DFT-PBEsol run on TiN [P63/mmc] finished: lowest ω_opt(Γ) (< 0 if imaginary) = 276.1 cm⁻¹, mean coefficient of linear thermal expansion at T = 300 K = 4.878 10⁻⁶/K, in-plane (⊥ c) coefficient of linear thermal expansion at 300 K = 4.837 10⁻⁶/K, CTE ∥ c at 300 K = 4.959 10⁻⁶/K, thermodynamic Grüneisen parameter γ_th at 300 K = 1.254, constant-pressure heat capacity (Cp) at 300 K = 37.10 J/(mol K) [experiment: TiN (B1-NaCl, Fm-3m): linear thermal expansion coefficient 9.4 10⁻⁶/K; TiN (Fm-3m): linear thermal expansion coefficient 9.4 10⁻⁶/K (mean coefficient), linear thermal expansion coefficient 9.1 10⁻⁶/K (293 to 2473 K); TiN (cubic, Fm-3m): heat capacity 36.8 J/(mol K)]
PBEsol+DMFT run on orthorhombic SrZnNiSi₂N [F222] finished: linear specific heat coefficient γ = 5.124 mJ/(mol K²)
DFT (r2SCAN) run on monoclinic ScSbO₄ [P2₁/c] finished: lowest ω_opt(Γ) (< 0 if imaginary) = 121.7 cm⁻¹, mean coefficient of linear thermal expansion at T = 300 K = 3.437 10⁻⁶/K, thermodynamic Grüneisen parameter γ_th at 300 K = 0.791, constant-pressure heat capacity (Cp) at 300 K = 109.38 J/(mol K), standard entropy at 298.15 K = 97.08 J/(mol K)
PBEsol+DMFT run on trigonal WCrSi₂C₄ [P3m1], same cell size and shape as WMoSi₂C₄ finished: linear specific heat coefficient γ = 28.560 mJ/(mol K²)